Calculated properties

According to DFT-PBEsol, Sc6Ga2BC (space group Fm-3m) has a bulk modulus of 95 GPa.
According to DFT (r2SCAN), Cu3 Sn1 (space group P63/mmc) (+2% equibiaxial strain in (0001)) has a min. optical phonon freq. at Γ (imag. as negative) of 77.79 cm^-1.
According to DFT (r2SCAN), Ga1 Si1 Zr1 (space group Cmcm) has a 4d-projected local density of states at the Fermi level per eV per zirconium atom of 0.77, a 4s-projected local density of states at the Fermi level per eV per gallium atom of 0.022, a 4p-projected local density of states at the Fermi level per eV per gallium atom of 0.27 and a 3p-projected local density of states at the Fermi level per eV per silicon atom of 0.083.
According to r²SCAN+rVV10, Fm-3m GeTe(111) on Fm-3m Cs2SnCl6(111) has a work of separation W_sep of 0.19 J/m^2, a minimum distance across the interface d_min of 3.44 angstrom and an interface dipole potential step ΔV of 0.35 eV.